DFT results

r2SCAN meta-GGA gives NiCrB (C2/m) an ε2^inter(0.5 eV) of 73, an ε2^inter(0.75 eV) of 52, an ε2^inter(1 eV) of 40, an ε2^inter(1.25 eV) of 44, an ε2^inter(1.5 eV) of 35 and an ε2^inter(2 eV) of 30. r2SCAN meta-GGA gives AlGaCa (P63mc) an ε2^inter(3 eV) of 16 and an ε2^inter(5 eV) of 4.8. r2SCAN meta-GGA predicts that Sr5MgIn4 (P4/mmm) has an ε2^inter(0.5 eV) of 44, an ε2^inter(0.75 eV) of 33, an ε2^inter(1 eV) of 16, an ε2^inter(1.25 eV) of 17, an ε2^inter(1.5 eV) of 15 and an ε2^inter(2 eV) of 11. r2SCAN meta-GGA gives Cu2ScYSi2 (P-3m1) an ε2^inter(0.5 eV) of 33, an ε2^inter(0.75 eV) of 38, an ε2^inter(1 eV) of 32, an ε2^inter(1.25 eV) of 28, an ε2^inter(1.5 eV) of 23 and an ε2^inter(2 eV) of 15. r2SCAN meta-GGA predicts that Ga5IrCa (P4/mmm) has an ε2^inter(3 eV) of 16 and an ε2^inter(5 eV) of 7.7. r2SCAN meta-GGA gives ordered LaGa0.5Al3.5 (P-4m2) an ε2^inter(3 eV) of 19 and an ε2^inter(5 eV) of 6.7. r2SCAN meta-GGA gives IrPtAl2 (P4/mmm) an ε2^inter(3 eV) of 8.2 and an ε2^inter(5 eV) of 7.2. r2SCAN meta-GGA gives TaTi2B (Cmcm) an ε2^inter(3 eV) of 17 and an ε2^inter(5 eV) of 11. r2SCAN meta-GGA predicts that Mn4VNb (F-43m) has an ε2^inter(3 eV) of 20 and an ε2^inter(5 eV) of 10. r2SCAN meta-GGA gives Ir3Ni3Nb2 (Pmmm) an ε2^inter(0.5 eV) of 67, an ε2^inter(0.75 eV) of 53, an ε2^inter(1 eV) of 38, an ε2^inter(1.25 eV) of 38, an ε2^inter(1.5 eV) of 41 and an ε2^inter(2 eV) of 46. r²SCAN+rVV10 predicts that Bi4Au3MgBa2 (P-4m2) has an ε2^inter(3 eV) of 14 and an ε2^inter(5 eV) of 6.5. r2SCAN meta-GGA predicts that Ti3TaMn (C2/m) has an ε2^inter(3 eV) of 21 and an ε2^inter(5 eV) of 11. r2SCAN meta-GGA gives Sc4Hf4Zr (C2/m) an ε2^inter(0.5 eV) of 49, an ε2^inter(0.75 eV) of 48, an ε2^inter(1 eV) of 42, an ε2^inter(1.25 eV) of 32, an ε2^inter(1.5 eV) of 25 and an ε2^inter(2 eV) of 22. r2SCAN meta-GGA gives Sr2Ag4Sn3Bi (P-4m2) an ε2^inter(0.5 eV) of 97, an ε2^inter(0.75 eV) of 46, an ε2^inter(1 eV) of 25, an ε2^inter(1.25 eV) of 14, an ε2^inter(1.5 eV) of 9.1 and an ε2^inter(2 eV) of 6.6. r²SCAN+rVV10 gives Bi5Sn2In5 (C2/m) an ε2^inter(0.5 eV) of 215, an ε2^inter(0.75 eV) of 123, an ε2^inter(1 eV) of 75, an ε2^inter(1.25 eV) of 48, an ε2^inter(1.5 eV) of 35 and an ε2^inter(2 eV) of 23. r2SCAN meta-GGA gives Al4Cu15Si (P4/mmm) an ε2^inter(3 eV) of 11 and an ε2^inter(5 eV) of 6.9. r2SCAN meta-GGA predicts that GaAgBa (P213) has an ε2^inter(3 eV) of 9.3 and an ε2^inter(5 eV) of 2.6. r2SCAN meta-GGA gives Pd3SrSi (Imma) an ε2^inter(3 eV) of 10 and an ε2^inter(5 eV) of 4.0. r2SCAN meta-GGA gives Zn2Pd2Ba (Fddd) an ε2^inter(3 eV) of 7.7 and an ε2^inter(5 eV) of 4.2. r2SCAN meta-GGA gives Ga3CoLa3Ge2 (P-62m) an ε2^inter(0.5 eV) of 14, an ε2^inter(0.75 eV) of 21, an ε2^inter(1 eV) of 19, an ε2^inter(1.25 eV) of 22, an ε2^inter(1.5 eV) of 28 and an ε2^inter(2 eV) of 30. r2SCAN meta-GGA gives ZnAg7 (Fm-3m) an ε2^inter(3 eV) of 3.1 and an ε2^inter(5 eV) of 3.9. r2SCAN meta-GGA gives Ca2LaAu3 (P4/mmm) an ε2^inter(3 eV) of 5.9 and an ε2^inter(5 eV) of 6.5. r2SCAN meta-GGA predicts that Sc4C2AsS (P-6m2) has an ε2^inter(3 eV) of 7.2 and an ε2^inter(5 eV) of 8.1. r2SCAN meta-GGA predicts that RuSc2Ge (P4/mmm) has an ε2^inter(3 eV) of 17 and an ε2^inter(5 eV) of 8.5.